{"formula": "Ba2CaGa2P4", "sg": "C2/m", "xc": "r2SCAN+rVV10", "vibrational entropy at 50 K [J/(mol K)]": 34.2, "vibrational entropy at 100 K [J/(mol K)]": 102.6, "vibrational entropy at 200 K [J/(mol K)]": 217.8, "vibrational entropy at 298 K [J/(mol K)]": 297.9, "vibrational entropy at 600 K [J/(mol K)]": 449.1, "vibrational entropy at 1000 K [J/(mol K)]": 562.5}
{"formula": "AuCs3Si4", "sg": "Pmmn, #59", "xc": "DFT (r2SCAN)", "vibrational entropy at 50 K [J/(mol K)]": 83.2, "vibrational entropy at 100 K [J/(mol K)]": 164.8, "vibrational entropy at 200 K [J/(mol K)]": 272.8, "vibrational entropy at 298 K [J/(mol K)]": 344.8, "vibrational entropy at 600 K [J/(mol K)]": 478.4, "vibrational entropy at 1000 K [J/(mol K)]": 579.2}
{"formula": "Ca3P2", "sg": "Ia-3", "xc": "r2SCAN+rVV10", "vibrational entropy at 50 K [J/(mol K)]": 10.5, "vibrational entropy at 100 K [J/(mol K)]": 42.0, "vibrational entropy at 200 K [J/(mol K)]": 103.5, "vibrational entropy at 298 K [J/(mol K)]": 147.5, "vibrational entropy at 600 K [J/(mol K)]": 231.0, "vibrational entropy at 1000 K [J/(mol K)]": 294.0, "expt.": "Ca3P2 (phase not stated): standard entropy = 124 J/(mol K) (298 K)"}
{"formula": "mcbirneyite (V2Cu3O8)", "xc": "DFT (r2SCAN)", "vibrational entropy at 50 K [J/(mol K)]": 21, "vibrational entropy at 100 K [J/(mol K)]": 72, "vibrational entropy at 200 K [J/(mol K)]": 176, "vibrational entropy at 298 K [J/(mol K)]": 263, "vibrational entropy at 600 K [J/(mol K)]": 452, "vibrational entropy at 1000 K [J/(mol K)]": 608}
{"formula": "MnBiBa2S5", "sg": "Cmc21, #36", "xc": "r2SCAN+rVV10", "vibrational entropy at 50 K [J/(mol K)]": 50.4, "vibrational entropy at 100 K [J/(mol K)]": 130.5, "vibrational entropy at 200 K [J/(mol K)]": 253.8, "vibrational entropy at 298 K [J/(mol K)]": 335.7, "vibrational entropy at 600 K [J/(mol K)]": 487.8, "vibrational entropy at 1000 K [J/(mol K)]": 601.2}
{"formula": "Al5AuS8", "sg": "F-43m, #216", "xc": "DFT (r2SCAN)", "vibrational entropy at 50 K [J/(mol K)]": 29, "vibrational entropy at 100 K [J/(mol K)]": 91, "vibrational entropy at 200 K [J/(mol K)]": 230, "vibrational entropy at 298 K [J/(mol K)]": 342, "vibrational entropy at 600 K [J/(mol K)]": 566, "vibrational entropy at 1000 K [J/(mol K)]": 741}
{"formula": "ZrCa6Se8", "sg": "Fm-3m, #225", "xc": "r2SCAN+rVV10", "vibrational entropy at 50 K [J/(mol K)]": 50, "vibrational entropy at 100 K [J/(mol K)]": 176, "vibrational entropy at 200 K [J/(mol K)]": 384, "vibrational entropy at 298 K [J/(mol K)]": 522, "vibrational entropy at 600 K [J/(mol K)]": 777, "vibrational entropy at 1000 K [J/(mol K)]": 966}
{"formula": "AgBa2Sb", "sg": "Fm-3m, #225", "xc": "r2SCAN+rVV10", "vibrational entropy at 50 K [J/(mol K)]": 53.2, "vibrational entropy at 100 K [J/(mol K)]": 110.4, "vibrational entropy at 200 K [J/(mol K)]": 176.0, "vibrational entropy at 298 K [J/(mol K)]": 215.2, "vibrational entropy at 600 K [J/(mol K)]": 284.8, "vibrational entropy at 1000 K [J/(mol K)]": 335.6}
{"formula": "MgCu2SiSe2S2", "sg": "Fmm2, #42", "xc": "DFT (r2SCAN)", "vibrational entropy at 50 K [J/(mol K)]": 28.8, "vibrational entropy at 100 K [J/(mol K)]": 84.0, "vibrational entropy at 200 K [J/(mol K)]": 177.6, "vibrational entropy at 298 K [J/(mol K)]": 245.6, "vibrational entropy at 600 K [J/(mol K)]": 376.8, "vibrational entropy at 1000 K [J/(mol K)]": 476.8}
{"formula": "NiCa4O6", "sg": "R-3c, #167", "xc": "r2SCAN+U", "vibrational entropy at 50 K [J/(mol K)]": 7, "vibrational entropy at 100 K [J/(mol K)]": 37, "vibrational entropy at 200 K [J/(mol K)]": 123, "vibrational entropy at 298 K [J/(mol K)]": 201, "vibrational entropy at 600 K [J/(mol K)]": 371, "vibrational entropy at 1000 K [J/(mol K)]": 505}
{"formula": "NiZnF4", "sg": "Cmmm, #65", "xc": "r2SCAN+U", "vibrational entropy at 50 K [J/(mol K)]": 7.8, "vibrational entropy at 100 K [J/(mol K)]": 33.6, "vibrational entropy at 200 K [J/(mol K)]": 91.8, "vibrational entropy at 298 K [J/(mol K)]": 139.2, "vibrational entropy at 600 K [J/(mol K)]": 234.6, "vibrational entropy at 1000 K [J/(mol K)]": 309.0}
{"formula": "ZnGa2Te4", "sg": "I-42m", "xc": "r2SCAN+rVV10", "vibrational entropy at 50 K [J/(mol K)]": 48.3, "vibrational entropy at 100 K [J/(mol K)]": 119.7, "vibrational entropy at 200 K [J/(mol K)]": 221.9, "vibrational entropy at 298 K [J/(mol K)]": 287.7, "vibrational entropy at 600 K [J/(mol K)]": 407.4, "vibrational entropy at 1000 K [J/(mol K)]": 495.6}
{"formula": "CoCu2Sr2O2S2", "sg": "I4/mmm, #139", "xc": "DFT (r2SCAN)", "vibrational entropy at 50 K [J/(mol K)]": 32.4, "vibrational entropy at 100 K [J/(mol K)]": 99.0, "vibrational entropy at 200 K [J/(mol K)]": 209.7, "vibrational entropy at 298 K [J/(mol K)]": 287.1, "vibrational entropy at 600 K [J/(mol K)]": 435.6, "vibrational entropy at 1000 K [J/(mol K)]": 549.0}
{"formula": "TiAs", "sg": "P63/mmc, #194", "xc": "DFT (r2SCAN)", "vibrational entropy at 50 K [J/(mol K)]": 3.0, "vibrational entropy at 100 K [J/(mol K)]": 14.6, "vibrational entropy at 200 K [J/(mol K)]": 38.4, "vibrational entropy at 298 K [J/(mol K)]": 55.8, "vibrational entropy at 600 K [J/(mol K)]": 89.0, "vibrational entropy at 1000 K [J/(mol K)]": 114.2}
{"formula": "YH2Br", "sg": "P-3m1", "xc": "r2SCAN+rVV10", "vibrational entropy at 50 K [J/(mol K)]": 7.6, "vibrational entropy at 100 K [J/(mol K)]": 26.0, "vibrational entropy at 200 K [J/(mol K)]": 55.6, "vibrational entropy at 298 K [J/(mol K)]": 76.8, "vibrational entropy at 600 K [J/(mol K)]": 126.0, "vibrational entropy at 1000 K [J/(mol K)]": 170.0}
{"formula": "NaSi", "sg": "C2/c", "xc": "DFT (r2SCAN)", "vibrational entropy at 50 K [J/(mol K)]": 8.4, "vibrational entropy at 100 K [J/(mol K)]": 24.2, "vibrational entropy at 200 K [J/(mol K)]": 49.4, "vibrational entropy at 298 K [J/(mol K)]": 67.0, "vibrational entropy at 600 K [J/(mol K)]": 100.2, "vibrational entropy at 1000 K [J/(mol K)]": 125.2}
{"formula": "Fe2Ba3O6", "sg": "I4/mmm, #139", "xc": "r2SCAN+U", "vibrational entropy at 50 K [J/(mol K)]": 22, "vibrational entropy at 100 K [J/(mol K)]": 78, "vibrational entropy at 200 K [J/(mol K)]": 190, "vibrational entropy at 298 K [J/(mol K)]": 278, "vibrational entropy at 600 K [J/(mol K)]": 453, "vibrational entropy at 1000 K [J/(mol K)]": 590}
{"formula": "HgK4Sb2", "sg": "R-3m, #166", "xc": "r2SCAN+rVV10", "vibrational entropy at 50 K [J/(mol K)]": 80.5, "vibrational entropy at 100 K [J/(mol K)]": 171.5, "vibrational entropy at 200 K [J/(mol K)]": 282.8, "vibrational entropy at 298 K [J/(mol K)]": 350.7, "vibrational entropy at 600 K [J/(mol K)]": 471.8, "vibrational entropy at 1000 K [J/(mol K)]": 560.7}
{"formula": "SnCl2·2H2O", "sg": "P21/c, #14", "xc": "r2SCAN+rVV10", "vibrational entropy at 50 K [J/(mol K)]": 27.0, "vibrational entropy at 100 K [J/(mol K)]": 70.2, "vibrational entropy at 200 K [J/(mol K)]": 138.6, "vibrational entropy at 298 K [J/(mol K)]": 189.0, "vibrational entropy at 600 K [J/(mol K)]": 294.3, "vibrational entropy at 1000 K [J/(mol K)]": 384.3}
{"formula": "ScAlCr2O6", "sg": "R3", "xc": "r2SCAN+U", "vibrational entropy at 50 K [J/(mol K)]": 2, "vibrational entropy at 100 K [J/(mol K)]": 17, "vibrational entropy at 200 K [J/(mol K)]": 73, "vibrational entropy at 298 K [J/(mol K)]": 134, "vibrational entropy at 600 K [J/(mol K)]": 277, "vibrational entropy at 1000 K [J/(mol K)]": 397}
{"formula": "KCN7", "sg": "P21/c, #14", "xc": "DFT (r2SCAN)", "vibrational entropy at 50 K [J/(mol K)]": 29.7, "vibrational entropy at 100 K [J/(mol K)]": 72.9, "vibrational entropy at 200 K [J/(mol K)]": 135.9, "vibrational entropy at 298 K [J/(mol K)]": 182.7, "vibrational entropy at 600 K [J/(mol K)]": 288.0, "vibrational entropy at 1000 K [J/(mol K)]": 385.2}
{"formula": "Y4PtGa12", "sg": "Im-3m", "xc": "DFT (r2SCAN)", "vibrational entropy at 50 K [J/(mol K)]": 66, "vibrational entropy at 100 K [J/(mol K)]": 223, "vibrational entropy at 200 K [J/(mol K)]": 466, "vibrational entropy at 298 K [J/(mol K)]": 624, "vibrational entropy at 600 K [J/(mol K)]": 915, "vibrational entropy at 1000 K [J/(mol K)]": 1130}
{"formula": "KZn4B3O9", "sg": "P2/c, #13", "xc": "DFT (r2SCAN)", "vibrational entropy at 50 K [J/(mol K)]": 39, "vibrational entropy at 100 K [J/(mol K)]": 114, "vibrational entropy at 200 K [J/(mol K)]": 243, "vibrational entropy at 298 K [J/(mol K)]": 347, "vibrational entropy at 600 K [J/(mol K)]": 576, "vibrational entropy at 1000 K [J/(mol K)]": 772}
{"formula": "AlGaZnTe4", "sg": "I-4, #82", "xc": "r2SCAN+rVV10", "vibrational entropy at 50 K [J/(mol K)]": 46.9, "vibrational entropy at 100 K [J/(mol K)]": 114.1, "vibrational entropy at 200 K [J/(mol K)]": 212.1, "vibrational entropy at 298 K [J/(mol K)]": 276.5, "vibrational entropy at 600 K [J/(mol K)]": 395.5, "vibrational entropy at 1000 K [J/(mol K)]": 483.7}